First-principles data

According to r2SCAN + spin-orbit coupling, holes in Cu2Al2Te3S (space group C2) has a Seebeck coefficient S at T = 900 K and doping concentration 1e+18 cm⁻³ of 665 μV K⁻¹, a Seebeck coefficient S at T = 900 K and doping concentration 1e+19 cm⁻³ of 468 μV K⁻¹, a Seebeck coefficient S at T = 900 K and doping concentration 1e+20 cm⁻³ of 285 μV K⁻¹ and a Seebeck coefficient S at T = 900 K and doping concentration 1e+21 cm⁻³ of 148 μV K⁻¹.
According to DFT-r2SCAN, Cs4B6Sb11 (space group R3) has a MFP below which phonons contribute 50% of κ_lat at 300 K (r²SCAN, BTE) of 20.6 nm and a four-phonon (4ph) share of scattering among the phonons responsible for heat transport at 300 K from the Peierls–Boltzmann equation in r2SCAN of 8.0 %.
According to DFT-r2SCAN, tetragonal In2Mg4Y (space group P4_2/mnm) has a ρλ figure of merit along the worst transport axis of 20.0 ×10⁻¹⁶ Ω m².
At the DFT-r2SCAN level, hexagonal Ti6BTe2 (space group P-62m) shows a tellurium 5p occupation number per atom of 4.4 and an E_F-referenced center of mass of the occupied Te 5p partial DOS of -5.47 eV.
According to DFT-r2SCAN, hexagonal Pd2FeZr6 (space group P-62m) has an atomic volume of 19.6 Å^3/atom.
According to DFT-r2SCAN, rhombohedral Mo3TiB8 (space group R3m) has a mass per unit volume of 6.59 g/cm3, a signed distance to the hull of all other phases (positive above) of 42 meV atom⁻¹, a cohesive energy of the solid of 6.50 eV/atom and a total DOS at the Fermi energy of 0.33 per eV per atom.
At the DFT-r2SCAN level, Va(C)^0 in trigonal ZrHf2C3 (space group P-3m1) (2d site at (1/3, 2/3, 0.83), C-rich limit) shows a formation energy before relaxation of 1.98 eV and a net magnetic moment change Δμ of 0.0 μB.
According to DFT-r2SCAN, tetragonal NiVTi (space group P4/nmm) has a titanium 3d occupation number per atom of 3.0, an E_F-referenced center of mass of the occupied Ti 3d partial DOS of -1.83 eV, a vanadium 3d occupation number per atom of 4.0, an E_F-referenced center of mass of the occupied V 3d partial DOS of -1.42 eV, a nickel 3d occupation number per atom of 8.8 and an E_F-referenced center of mass of the occupied Ni 3d partial DOS of -2.04 eV.